Crystal & Space group & Case & Method & Remark & Result \\
\hline
Rb3Dy3NpS8 & R-3m & - & r²SCAN+rVV10 & - & Rb 4p electron count per atom (filled states) 6.0; barycentre of the filled part of the Rb 4p band referenced to the valence band edge E_v -10.42 eV; Dy 5d electron count per atom (filled states) 1.8; Np 6d electron count per atom (filled states) 2.3; Np 5f electron count per atom (filled states) 3.9; barycentre of the filled part of the Np 5f band referenced to the valence band edge E_v -0.51 eV \\
cotunnite-type CaH2 & Pnma & Sr on Ca's site & HSE & - & (+2/0) level relative to the valence band maximum 0.98 eV; (+2/0) level's depth below the conduction band minimum 3.07 eV \\
Ag2LaSb2Sr & P-3m1, no. 164 & using the SrLaPd2Sb2 cell parameters & HSE & - & density of states N(E) averaged over approximately E_F ± 0.2 eV 0.305 states/eV per atom \\
MoPt5 & Cmmm, no. 65 & - & EAM (force field) & - & lowest optical phonon frequency at Γ (imaginary shown as negative) 83.39 cm⁻¹ \\
Sm2US5 & Pnma & - & r²SCAN & - & U local moment (4f moments not included) 1.85 Bohr magnetons \\
La2Pd3InGe4 & P-4m2 & - & r²SCAN & - & minimum Pd–Ge interatomic distance 2.46 Å; minimum In–Ge interatomic distance 2.71 Å; minimum La–Ge interatomic distance 3.31 Å \\
CrMn6Ti5 & Immm, no. 71 & under uniaxial strain of -1.5% in the [010] direction & MACE-MPA-0 (machine-learned potential) & - & cell volume per atom 12.8 A^3/atom \\
IrNiTa2 & I4/mmm, no. 139 & - & r²SCAN & - & plasma energy ħω_p 6.30 eV; root mean square (RMS) electron velocity on the Fermi surface 6.00 ×10⁵ m/s; bulk resistivity × electron mean free path 7.87 ×10⁻¹⁶ Ω m²; minimum unscreened plasma frequency 6.25 eV; ω_p,max 6.39 eV; ρλ product along the best axis 7.52 ×10⁻¹⁶ Ω m² \\
Co2GeSiTi2 & Pmc21, no. 26 & SL with (m, n) = (4, 4) & optPBE-vdW & doubtful: it includes the strain energy of another functional's geometry & E_f -0.67 eV/atom \\
PbPdF4 & I4/mcm & - & r²SCAN & - & average on-site IFC (Pb) 91 N/m; average on-site IFC (Pd) 356 N/m; average on-site IFC (F) 98 N/m \\
BiBrCdSe2 & Pnma, no. 62 & - & r²SCAN+rVV10 shifted to the HSE06 gap & - & computed onset energy in excess of the band gap E_g 0.23 eV; direct absorption edge (α = 10 μm⁻¹) 2.67 eV; direct optical absorption coefficient α at λ = 589 nm 0.00 per μm; theoretical maximum power conversion efficiency of a 0.5 μm thick solar cell from direct absorption 13.1 % \\
Au2BiSr5 & I4/mcm, no. 140 & - & r²SCAN & - & elastic stiffness C11 53.6 GPa; elastic stiffness C12 20.1 GPa; elastic stiffness C13 23.3 GPa; elastic stiffness C33 36.8 GPa; elastic stiffness C44 16.6 GPa; elastic stiffness C66 15.3 GPa \\
O3Sb2 & Pccn, no. 56 & point defect O_i & HSE & further charges may be stable & (0/-2) level relative to the valence band maximum 1.57 eV; (0/-2) level's depth below the conduction band minimum 1.62 eV \\
InS3Sc & Cmc21, no. 36 & (010) slab & r²SCAN & - & E_vac − E_VBM 6.75 eV \\
Ca2Ni3Si5 & Ibam, no. 72 & - & r²SCAN & - & reflectance dip wavelength 420 nm; dip reflectance 41 % \\
Co2GaY2 & C2/c, no. 15 & - & r²SCAN & - & E_f -0.30 eV/atom \\
Sc3Rh2Ga & P4/mmm & - & r²SCAN & - & unscreened plasma energy of the conduction electrons 4.27 eV; smallest principal Drude plasma energy ħω_p 3.87 eV; lowest plasmon energy 12.97 eV; Q_LSP (−ε′/ε″) at 633 nm 0.21; solar absorptance α_s (opaque) 44 %; visible transmittance T_vis at a film thickness of 10 nm 34 % \\
YCuSe2 & P2/m & interstitial Cu, in the growth that favours it most & r²SCAN with HSE06 band edges & - & E_form at the VBM (q = +1) -0.30 eV; E_form at the VBM (q = 0) 1.28 eV \\
Cu3PSe4 (110)/ScAlN2 (010) [wurtzite (10-10)] interface & - & - & r²SCAN+rVV10 & - & separation work 1.19 J m-2; shortest interatomic distance across the interface 1.93 Å; interfacial dipole 1.92 eV \\
ordered Mg1.5Zn1.5La & R3m, no. 160 & (11-20) slab, film thickness 5.0 Å & GGA-PBEsol & - & surface energy per unit area 0.99 J m-2 \\
cubic ZrO2 (110)/MgGeN2 (010) interface & - & - & r²SCAN+rVV10 & - & separation work 1.76 J m-2; shortest interatomic distance across the interface 1.86 Å; interfacial dipole -1.51 eV \\
C14H14AgN5O2 & P2/c & - & r²SCAN+rVV10 & - & m_e* (17° from [100]) 2.4 m_e; electron effective mass m_e* at 17° from the (001) normal 8.3 m_e \\
CaCd2Cs3F9 & P-3m1, no. 164 & - & r²SCAN & - & EFG tensor eigenvalue V_zz for Ca -0.01 ×10²¹ V/m²; Ca quadrupolar asymmetry parameter η_Q 0.00; Ca quadrupolar coupling constant C_Q (absolute value) 0.0095 MHz; highest NQR transition frequency for Ca 0.002 MHz; EFG tensor eigenvalue V_zz for Cd 0.029 ×10²¹ V/m²; Cd quadrupolar asymmetry parameter η_Q 0.00 \\
ordered Mg0.25Cd0.75S & P-43m, no. 215 & - & r²SCAN & without LO-TO splitting & highest-frequency Γ mode without LO–TO splitting 331 cm⁻¹ \\
rhombohedral Bi2Se3 & R-3m, no. 166 & mobile electrons & PBEsol on HSE06 bands+SOC & The mobility isn't shown to be converged with the carriers' mesh of wavevectors & effective density of states N_eff at 300 K 0.19 ×10¹⁹ per cm³; modeled Seebeck coefficient at a carrier concentration of 1 × 10¹⁸ cm⁻³ and 300 K -270 uV/K; modeled (S²σ)_max at 300 K 14 μW/(cm K²); high-frequency dielectric constant 18.1; static dielectric constant 52.7; phonon cutoff energy 22 meV \\
SrAgGe & Imm2 & - & r²SCAN & - & strontium 4d density of states at the Fermi energy per eV per strontium atom 0.36; silver 4d density of states at the Fermi energy per eV per silver atom 0.032; germanium 4s density of states at the Fermi energy per eV per germanium atom 0.048; germanium 4p density of states at the Fermi energy per eV per germanium atom 0.25 \\
Ga2Lu3Mn3Si & P-62m, no. 189 & (10-10) slab & r²SCAN & - & surface energy per unit area 1.75 J m-2 \\
scheelite-type CaMoO4 & I41/a & interstitial Mo & r²SCAN with HSE06 band edges & further charges may be stable & FWHM at 300 K of the luminescence from electron capture by a centre of charge +3 0.59 eV \\
Al2PtSr & P21/m, no. 11 & using the SrFeAl2 cell parameters & HSE & - & computed E_gap 0.00 eV \\
Ti2MnCoPt2Al2 & P-4m2 & - & r²SCAN & - & Pt 5d electron count per atom (filled states) 8.9; occupied Pt 5d band centre relative to E_F -5.10 eV; Al 3p electron count per atom (filled states) 2.6; occupied Al 3p band centre relative to E_F -4.15 eV \\
BaFeO6Sb2 & R3, no. 146 & - & HSE12s & - & largest local spin magnetic moment μ_spin 3.696 Bohr magnetons \\
Cu2SiSe3 & Cc & interstitial Se, in the growth that favours it most & r²SCAN with HSE06 band edges & further charges may be stable & E_form at the VBM (q = 0) 2.66 eV; E_form at the VBM (q = -2) 5.06 eV \\